Calculated properties

Formula; Symmetry; Functional; Result
SrScBi; I4/mmm; r2SCAN+rVV10; "ΔE_hull 25 meV atom⁻¹; cohesive energy 3.73 eV atom⁻¹; D(EF) 0.66 per eV per atom; γ_band 4.65 mJ/(mol K²); volumetric mass density 6.02 g/cm^3; energy of formation including the spin-orbit interaction -0.806 eV atom⁻¹"
Ag2PS5; Cm; r2SCAN+rVV10; "ΔE_hull 106 meV atom⁻¹; cohesive energy 3.26 eV atom⁻¹; D(EF) 0.33 per eV per atom; γ_band 6.24 mJ/(mol K²); volumetric mass density 3.85 g/cm^3"